Formula & Symmetry & Functional & Result \\
\hline
ordered Cd₀.₅Zn₀.₅S & Cm, monoclinic & PET-OMat-S (machine-learned potential) & volume of the conventional unit cell 367.8 Å³; number of atoms in the cell 16; volume per atom 22.99 Å³ \\
hexagonal Mn5Si3 & P63/mcm & OFR2 & unit cell volume 192.3 Å³; number of atoms in the cell 16 \\
Cd2SeTe & Pmn21 & TPSS & volume of the conventional unit cell 262.1 Å³; number of atoms in the cell 8 \\
perovskite ZnKF₃ & Pm3̄m, cubic & DFT (PBEsol) & cell volume (Z = 1) 66.84 Å³ \\
cubic Laves phase Ir₂Gd & - & r²SCAN+D4 & volume of the unit cell 429.1 Å³; number of formula units Z 8 \\
rock-salt YAs & - & MACE-MPA-0 (machine-learned potential) & unit cell volume 199.6 Å³; number of formula units Z 4 \\
cubic VSrO₃ & Pm3̄m, cubic & AM05+U & cell volume V 57.67 Å³; number of atoms in the cell 5 \\
PtCo3GeSi3 & Pm & DFT (PBE) & cell volume V 104.1 Å³; number of formula units Z 1 \\
Si₃C₅ & P4̄3m, cubic & MEAM (force field) & unit-cell volume (8 atoms) 68.03 Å³; volume per atom 8.504 Å³ \\
AlGa₇As₇Sb & R3m, rhombohedral & GFN1-xTB (tight binding) & unit cell volume (hexagonal axes) 1171 Å³; number of formula units Z 3; volume per atom 24.39 Å³ \\
Ge3HfSn2S9 & Cmmm & DFT (r2SCAN) & unit cell volume 755.4 Å³; number of atoms in the cell 30 \\
ZrNI & R-3m & r²SCAN+rVV10 & conventional cell volume (hexagonal axes) 379.1 Å³; number of formula units Z 6 \\